DFT results

compound; symmetry; system; method; energy of a vacancy of Se in a face [eV]
scandium(III) selenide (Sc2Se3); R-3m, #166; element: Se; r²SCAN+D4; 4.04